First-principles data

## trigonal Ni2CoAl3 (P3m1, #156)
mBEEF results
conventional cell volume: 75.88 Å³
number of atoms in the cell: 6

## Sr2NiPaO6 (C2/m)
r²SCAN+U results
unit-cell volume (Z = 2): 272.0 Å³
volume per atom: 13.60 Å³

## rhombohedral Y3PtTeI2 (R3m, #160)
r²SCAN+rVV10 results
cell volume V (hexagonal axes, 21 atoms): 649.5 Å³

## cubic silver(I) bromide (F-43m, #216)
r2SCAN results
volume of the unit cell: 243.6 Å³
number of formula units Z: 4

## monoclinic NbZr2S3Te3 (Cm, #8)
rVV10 results
volume of the unit cell: 470.8 Å³
number of formula units Z: 2

## monoclinic ZrS2Br2 (C2/m, #12)
PET-OMAD-S+D3(BJ) (machine-learned potential) results
cell volume V (20 atoms): 476.0 Å³
volume per atom: 23.80 Å³

## tetragonal SrSn2S3 (I4/mmm, #139)
HSE06 results
cell volume: 307.1 Å³
number of atoms in the cell: 12
volume per atom: 25.59 Å³

## tetragonal NaRbK2OI2 (I4mm, #107)
LDA results
unit cell volume (14 atoms): 433.8 Å³
volume per atom: 30.99 Å³

## MgTiPt6 (P4/mmm)
r²SCAN-L results
unit-cell volume (8 atoms): 123.1 Å³
volume per atom: 15.39 Å³

## L12 TiNi3 (Pm-3m)
BEEF-vdW results
unit cell volume (4 atoms): 47.76 Å³

## Cu8BeAl7O16 (R-3m)
B3LYP results
unit cell volume (hexagonal axes): 962.9 Å³
number of atoms in the cell: 96

## rhombohedral ordered CdSe0.2Te0.8 (R3m, #160)
PBEsol results
unit cell volume (hexagonal axes): 979.2 Å³
number of atoms in the cell: 30

## W3Mo2 (Fmmm)
EAM (force field) results
cell volume: 316.9 Å³
number of formula units Z: 4

## rock-salt BaTe (Fm-3m)
LAK results
conventional cell volume: 366.1 Å³
number of formula units Z: 4

## tetragonal InGa2AsSb2 (I-4m2, #119)
PBEsol results
volume of the unit cell (12 atoms): 340.3 Å³

## orthorhombic In3Ga2P3As2 (Imm2, #44)
PBEsol results
cell volume V (20 atoms): 484.7 Å³
volume per atom: 24.24 Å³